First-principles data

GGA-PBEsol predicts that Cu₂AgNi (space group P4mm, #99) has a unit cell volume of 49.61 Å³ and a number of atoms in the cell of 4.

r²SCAN predicts that Tc₂Mo₃Si₃ (space group I4/m, #87) has a unit cell volume of 442.6 Å³ and a number of atoms in the cell of 32.

r²SCAN gives Ruddlesden-Popper Ba2PbO4 (space group I4/mmm) a unit cell volume of 249.1 Å³ and a number of formula units Z of 2.

EAM (force field) gives Co₃Fe₅ (space group Cmmm, #65) a unit cell volume (Z = 2) of 183.1 Å³.